When Ho4CSe3 [Cmmm] is calculated with r2SCAN with the coupling to phonons, the electronic heat capacity coefficient γel (r2SCAN functional) is 7.15 mJ/(mol K²).